DFT results

When orthorhombic Ba<sub>2</sub>ZnSb<sub>2</sub> (011) with a rhombohedral Sr<sub>3</sub>P<sub>2</sub>O<sub>8</sub> (01-12) overlayer is calculated with r²SCAN+rVV10, the work of separation per unit area is 0.564 J m⁻², the shortest film–substrate distance is 2.54 angstrom and the interface dipole Δ is -1.45 eV.

We ran DFT (r2SCAN) on monoclinic Sn<sub>12</sub>Y<sub>20</sub>C [P2/m] and found that its average QTAIM charge of Y is 1.45 e, its average QTAIM charge of Sn is -2.19 e and its average QTAIM charge of C is -2.55 e.

We ran DFT-PBEsol on NbRu5NiAl5 [I-4m2] and found that its lowest Γ-point phonon frequency excluding acoustic modes (imaginary reported as negative) is 123.7 1/cm.

When orthorhombic SnIn<sub>2</sub>ZnO<sub>6</sub> [Ibca] is calculated with r²SCAN+rVV10, the crystallographic density D<sub>x</sub> is 6.90 g cm⁻³, the energy above the convex hull of competing phases is 31 meV atom⁻¹ and the cohesive energy is 4.60 eV atom⁻¹.